{"formula": "CaFeV(P2O7)2", "sg": "P1, No. 1", "xc": "r2SCAN+U and HSE06", "ν of the strongest IR band [cm⁻¹]": 1128, "absolute infrared intensity of the most intense band [km/mol]": 2028, "IR intensity summed over all modes [km/mol]": 19353, "ω_LO,max [cm⁻¹]": 1283}